Simulation summary

HSE06+D3(BJ) run on Ti4SnGeAs2Te4 [I-42m] finished: bulk modulus B = 111 GPa
r2SCAN+rVV10 run on Ag3AsS4 [Pmn21] finished: bulk modulus B = 49 GPa
r²SCAN run on Sr7Pt7ScGaF48 [P1] finished: bulk modulus B = 25 GPa
DFT-LDA run on ScAsTe [P4/nmm] finished: bulk modulus B = 84 GPa
PET-OMat-S (machine-learned potential) run on CsRbNiO2 [Cmcm] finished: bulk modulus B = 23 GPa
r2SCAN+rVV10 run on Hg4CdTe4Se [I-4] finished: bulk modulus B = 45 GPa
r2SCAN+U run on Ba2FeHfO6 [Fm-3m] finished: bulk modulus B = 153 GPa
r²SCAN run on AgPtIrO6 [P-31c] finished: bulk modulus B = 103 GPa
r²SCAN run on Ca2HfTiAs4 [P2/m] finished: bulk modulus B = 78 GPa
r²SCAN run on SrCuP [P63/mmc] finished: bulk modulus B = 72 GPa
HSE run on Zr2V2SnGe [Imma] finished: bulk modulus B = 146 GPa
SevenNet-0 (machine-learned potential) run on NbMoRuPt [Ama2] (remark: doubtful: the cell is unstable against strain in DFT) finished: bulk modulus B = 249 GPa
PET-OMAD-S (machine-learned potential) run on Ga5AlP3As3 [P3m1] finished: bulk modulus B = 72 GPa
r2SCAN+rVV10 run on Ba3As2O [Pbam] finished: bulk modulus B = 41 GPa
r²SCAN run on NaCo2O4 [R-3m] finished: bulk modulus B = 105 GPa
r2SCAN+rVV10 run on Ba4PdP2 [I-42d] finished: bulk modulus B = 34 GPa